First-principles data

Compound & Symmetry & Method & Result \\
\hline
C11H15NO2 & P21 & r2SCAN+rVV10 & electron effective mass along a 1.7 m_0; effective electron mass in the b direction 5.1 m_0 \\
orthorhombic Li4 P4 Sr3 & #71 & r²SCAN & effective electron mass in the b direction 0.24 m_0; electron effective mass along a 0.80 m_0; electron effective mass along [001] 12 m_0 \\
orthorhombic La4 Ni1 O8 & #65 & r2SCAN+U & effective electron mass in the b direction 2.3 m_0; electron effective mass along a 2.9 m_0; electron effective mass along [001] 14 m_0 \\
CuZn2(PO4)2 & P-1 & r²SCAN & electron effective mass along a direction 2° from [100] 11 m_0 \\